Simulation summary

| Crystal | Symmetry | System | Functional | Remark | Result |
|---|---|---|---|---|---|
| Mg$_2$NiGa intermetallic | P6$_3$/mmc | - | DFT-r2SCAN | - | bulk modulus 76 GPa |
| K$_4$Ba$_3$Bi$_7$O$_{21}$ (potassium barium bismuth oxide) | R$\bar{3}$m | - | r²SCAN+rVV10 | - | shear modulus 78 GPa; Young's modulus 194 GPa |
| V$_3$Ni$_4$Pt$_4$ intermetallic | Immm | - | DFT-r2SCAN | - | mean Bader basin volume (V) 9.2 Å³; mean Bader basin volume (Ni) 11.1 Å³; mean Bader basin volume (Pt) 17.5 Å³ |
| ordered CaSe$_{0.5}$Te$_{0.5}$ | R$\bar{3}$m | - | DFT-r2SCAN | - | volume 29 Å³/atom |
| HgMn4Br8 | R-3m | - | r²SCAN+U+rVV10 | - | magnetisation 0.51 T |
| Hg3ZnTe4 | Amm2 | at 4 GPa | DFT-PBEsol | without LO-TO splitting | highest zone-center phonon frequency 190 cm-1 |
| C$_9$H$_{14}$BrCl$_3$ | P$\bar{1}$ | - | r²SCAN+rVV10 | - | mean electron effective mass 4.80 m_e |
| a-Si$_{0.56}$Mg$_{0.44}$O$_{1.115}$N$_{0.296}$ | - | - | r²SCAN+rVV10 | a learned potential made the glass | harmonic heat capacity (100 K) 0.258 J/(g K); harmonic heat capacity (150 K) 0.432 J/(g K); harmonic heat capacity (200 K) 0.577 J/(g K); harmonic heat capacity (250 K) 0.695 J/(g K); harmonic heat capacity (300 K) 0.789 J/(g K); harmonic heat capacity (400 K) 0.926 J/(g K) |
| a-Ge$_6$Sb$_{37}$Te$_{57}$ | - | - | r²SCAN+rVV10 | a learned potential made the glass | density 5.80 g/cm³ |
| a-Sb$_{34}$Te$_{66}$ | - | - | r²SCAN+rVV10 | a learned potential made the glass; this method failed its lab check; its conductivities tend to be low | Allen-Feldman thermal conductivity (100 K) 0.159 W/(m K); Allen-Feldman thermal conductivity (150 K) 0.166 W/(m K); Allen-Feldman thermal conductivity (200 K) 0.169 W/(m K); Allen-Feldman thermal conductivity (250 K) 0.170 W/(m K); Allen-Feldman thermal conductivity (400 K) 0.172 W/(m K); Allen-Feldman thermal conductivity (500 K) 0.172 W/(m K) |
| Sr4SO3 | P-43m | - | DFT-PBEsol | - | formation energy -2.4 eV/atom |
| As1 Mn2 O5 | C2/c | - | r²SCAN+U | the magnetic order is undecided | largest atomic moment 4.20 μB; magnetisation 0.00 T; lead of parallel spins over the best other order -17 meV per magnetic atom |